Computed values

| Compound | Symmetry | Case | Theory | Remark | Result |
|---|---|---|---|---|---|
| HgBiAs | C2/m, no. 12 | - | r2SCAN+rVV10 | - | net magnetic moment 0.00 μB per atom |
| Hf2RhIn | P4/mmm, no. 123 | - | r2SCAN meta-GGA | - | shear modulus 54.2 GPa; Young's modulus 143 GPa; Poisson ratio 0.32; density 12.3 g/cm³; hydrostatic bulk modulus 130 GPa; universal anisotropy index 0.04 |
| AgTl2TaO4 | Cm, no. 8 | on the lattice of KTl2TaO4 | DFT (PBEsol) | without LO-TO splitting | highest zone-center phonon frequency 798 cm⁻¹ |
| BiAuSeS | R3m, no. 160 | - | r2SCAN+rVV10 | - | field gradient Vzz (Bi) 2.86 ×10²¹ V/m²; field gradient's asymmetry (Bi) 0.00; quadrupole coupling size (Bi) 29.2 MHz; highest NQR line (Bi) 4.86 MHz; field gradient Vzz (Se) 8.92 ×10²¹ V/m²; field gradient's asymmetry (Se) 0.00 |
| hexagonal nickel arsenide (10-11) on hexagonal Ti2AlC(0001) | - | - | r2SCAN+rVV10 | - | work of separation 4.48 J/m²; shortest distance across 2.46 Å; contact potential 0.23 eV |
| Pb7Ge9 | P3m1, no. 156 | - | HSE06 hybrid DFT | - | density of states within about 0.4 eV of the Fermi level 0.182 states/eV per atom |
| Cs2NiCrSe4 | C2/c, no. 15 | - | r2SCAN+rVV10 | - | mean electron effective mass 7.60 electron masses |
| Pmc21 ScAlN2(110) [wurtzite (10-10)] on P63mc CdS(11-20) | - | - | r2SCAN+rVV10 with HSE06 band edges | - | valence offset (film less substrate) -0.01 eV; conduction offset (film less substrate) 2.01 eV |
| FeAlF5 | Immm, no. 71 | - | GW (G0W0 from r2SCAN) | - | theoretical least direct gap 6.60 eV; theoretical band gap with spin-orbit coupling 6.58 eV; quasiparticle weight at valence top 0.77; quasiparticle weight at conduction bottom 0.76 |
| inverse spinel CuGa2O4 | Imma | - | r2SCAN meta-GGA | - | hole mass (along c) 2.5 m_e; hole mass (along b) 5.4 m_e; hole mass (along a) 5.9 m_e |
| layered antiperovskite Na4OI2(001) on cubic iron monosilicide (100) | - | - | r2SCAN+rVV10 | - | work of separation 0.80 J/m²; shortest distance across 2.66 Å; interface dipole -1.09 eV |
| LaYRh | P21/c, no. 14 | - | r2SCAN meta-GGA | - | nearest neighbours (Y–Rh) 2.78 Å; nearest neighbours (La–Rh) 2.82 Å |
| MnSn2TeO8 | Cmmm, no. 65 | - | r2SCAN+U | - | electrons per atom (filled shells, Mn 3d) 5.1; band centre from the Fermi level (filled shells, Mn 3d) -3.03 eV; electrons per atom (filled shells, Sn 5s) 0.6; band centre from the Fermi level (filled shells, Sn 5s) -8.77 eV; electrons per atom (filled shells, Sn 5p) 0.9; band centre from the Fermi level (filled shells, Sn 5p) -6.23 eV |
| Ca2AgAtO6 | R3 | - | r2SCAN meta-GGA | - | interband ε2 (0.5 eV) 4.9; interband ε2 (0.75 eV) 5.7; interband ε2 (1 eV) 8.6; interband ε2 (1.25 eV) 9.0; interband ε2 (1.5 eV) 8.2; interband ε2 (2 eV) 2.1 |
| sillenite-type Bi12GeO20 | - | - | r2SCAN meta-GGA | - | highest polar longitudinal frequency 687 cm-1 |
| Sc6As5Se | C2/m, no. 12 | - | r2SCAN meta-GGA | metallic, and in good metals electrons carry most of the heat | electronic thermal conductivity by Wiedemann Franz at 300 K 45 W/(m K); bulk over shear modulus 1.44; longitudinal sound speed 6.01 km/s; transverse sound speed 3.61 km/s; mean sound speed 3.99 km/s; Debye temperature 434 K; minimum lattice thermal conductivity 0.98 W/(m K) |
| C7H5ClN4 | P-1, no. 2 | - | r2SCAN+rVV10 | - | distance to the next valence band 0.03 eV |
| Fe15Pt | Pm-3m, no. 221 | - | r2SCAN meta-GGA | - | bulk modulus 187 GPa |
| Sr2SnSe4 | Ama2, no. 40 | - | r2SCAN+rVV10 | - | electron density of states mass 0.75 m_e; effective density of conduction states at 300 K 1.6e+19 per cm³; distance to the next conduction band 0.22 eV; hole mass 1.5 m_e; hole density of states mass 2.8 m_e; effective density of valence states at 300 K 1.2e+20 per cm³ |
| ordered ZnSe0.75S0.25 | P-43m, no. 215 | mobile electrons | r2SCAN with spin–orbit coupling | - | Seebeck coefficient at 300 K (doping 1e+18 per cm³) -249 μV/K; Seebeck coefficient at 300 K (doping 1e+19 per cm³) -91 μV/K; Seebeck coefficient at 300 K (doping 1e+20 per cm³) -24 μV/K |
| Fe2HfSnO6 | P1, no. 1 | - | HSE06 hybrid DFT | - | theoretical least direct gap 2.68 eV; theoretical band gap with spin-orbit coupling 2.58 eV |
| Rh4SbTe3 | P63/mmc | - | r2SCAN meta-GGA | - | mean linear thermal expansion at 300 K in the full quasi-harmonic approximation by r2SCAN 13.8 10⁻⁶/K; share of the positive part of the expansion at 300 K that modes with a negative Grüneisen parameter cancel, by r2SCAN 0.00 % |
| HfS2 | P63/mmc, no. 194 | - | HSE06+D3 | - | net magnetic moment 0.00 μB per atom |
| Sr2NiAuIn4 | Amm2, no. 38 | - | r2SCAN meta-GGA | - | nearest neighbours (Ni–In) 2.67 Å; nearest neighbours (Au–In) 2.83 Å; nearest neighbours (Sr–Ni) 3.12 Å; nearest neighbours (Sr–Au) 3.20 Å |
| fcc aluminum(111) on rhombohedral alumina(01-12), lattice match 4 | - | - | r2SCAN+rVV10 | - | shortest distance across 1.90 Å; interface dipole 1.14 eV |
| Mg3Rh4Sn | R-3m, no. 166 | - | r2SCAN meta-GGA | - | electrons per atom (filled shells, Rh 4d) 8.7; band centre from the Fermi level (filled shells, Rh 4d) -2.06 eV; electrons per atom (filled shells, Sn 5s) 1.3; band centre from the Fermi level (filled shells, Sn 5s) -8.31 eV; electrons per atom (filled shells, Sn 5p) 2.8; band centre from the Fermi level (filled shells, Sn 5p) -3.90 eV |
| BaFeAsF | P4/nmm, no. 129 | - | r2SCAN meta-GGA | - | energy above hull 0.0 meV/atom; cohesive energy 4.62 eV/atom; density 5.75 g/cm³ |
| KMoH2Br8 | P-1 | - | r2SCAN+U+rVV10 | - | energy above hull 97 meV/atom; density 3.74 g/cm³ |
| Ca3GeO | Pnma, no. 62 | - | HSE06 with spin–orbit coupling | - | undoped Seebeck coefficient (900 K) 21 μV/K |
| Y2ScSi2 | P4/mbm | - | r2SCAN meta-GGA | - | field gradient Vzz (Si) 2.87 ×10²¹ V/m²; field gradient's asymmetry (Si) 0.02 |
| C14H24CuN2O10S4 | P-1, no. 2 | - | r2SCAN+rVV10 shifted to the HSE06 gap | - | refractive index at 589 nm (at 55° from c) 1.57; refractive index at 589 nm (at 30° from a) 1.72; refractive index at 589 nm (at 33° from b) 1.72 |
| hexagonal magnesium(10-10) on monoclinic Bi2In4S9(101) | - | - | r2SCAN+rVV10 | this method failed a lab check: work of separation | work of separation 1.33 J/m² |